First-principles data

At the HSE06 + spin-orbit coupling level, electrons in InB3O6 (C2) shows a peak thermoelectric power factor per relaxation time at 300 K of 3.2 ×10¹⁰ W/(m K² s), a peak thermoelectric power factor per relaxation time at 600 K of 8.8 ×10¹⁰ W/(m K² s) and a peak thermoelectric power factor per relaxation time at 900 K of 16 ×10¹⁰ W/(m K² s).
At the r2SCAN + spin-orbit coupling level, holes in SrGa2SiO6 (C2/c) shows a peak thermoelectric power factor per relaxation time at 300 K of 6.2 ×10¹⁰ W/(m K² s), a peak thermoelectric power factor per relaxation time at 600 K of 11 ×10¹⁰ W/(m K² s) and a peak thermoelectric power factor per relaxation time at 900 K of 12 ×10¹⁰ W/(m K² s).
At the r2SCAN + spin-orbit coupling level, holes in LaH3 (Fm-3m) (remark: The undoped crystal's own electrons and holes change the coefficient by 10 μV/K or more up to 10¹⁸ per cm³ at 300 K, up to 10¹⁹ at 600 K and up to 10²⁰ at 900 K, and the second set's often at heavier doping and lower temperature too. Those values hang on the gap, and on giving electrons and holes the same relaxation time. r2SCAN usually makes a gap too narrow. HSE06 gives these bands a gap of 0.21 eV) shows a peak thermoelectric power factor per relaxation time at 300 K of 1.9 ×10¹⁰ W/(m K² s), a peak thermoelectric power factor per relaxation time at 600 K of 4.7 ×10¹⁰ W/(m K² s) and a peak thermoelectric power factor per relaxation time at 900 K of 8.2 ×10¹⁰ W/(m K² s).
At the r2SCAN + spin-orbit coupling level, p-type transport in wurtz-kesterite Ag2CdSnS4 (remark: The undoped crystal's own electrons and holes change the coefficient by 10 μV/K or more up to 10¹⁸ per cm³ at 900 K, and the second set's often at heavier doping and lower temperature too. Those values hang on the gap, and on giving electrons and holes the same relaxation time. r2SCAN usually makes a gap too narrow. HSE06 gives these bands a gap of 1.59 eV) shows a peak thermoelectric power factor per relaxation time at 300 K of 10 ×10¹⁰ W/(m K² s), a peak thermoelectric power factor per relaxation time at 600 K of 24 ×10¹⁰ W/(m K² s) and a peak thermoelectric power factor per relaxation time at 900 K of 33 ×10¹⁰ W/(m K² s).